{"compound": "CsK2Tl3I6", "space_group": "No. 8", "method": "DFT (r2SCAN)", "average bond length from K to its 6 closest atoms [Å]": 3.603, "average bond length from Cs to its 6 closest atoms [Å]": 3.794}